crystal	symmetry	functional	incompressibility [GPa]
tetragonal Pt5Sc4Zn	P4/mmm	r2SCAN meta-GGA	156
orthorhombic GeMnZr	Pnma	r2SCAN meta-GGA	121
tetragonal AlFeTi	I4mm	r2SCAN meta-GGA	125
orthorhombic MgSi	Cmcm	r2SCAN meta-GGA	68
ScNi6P4	P-6m2	r2SCAN meta-GGA	189
monoclinic Ag6Au5B4Pt19	Cm	r2SCAN meta-GGA	198
CdAl4O7	C2/c	r2SCAN meta-GGA	140
TiRhZn6	P-6m2	r2SCAN meta-GGA	129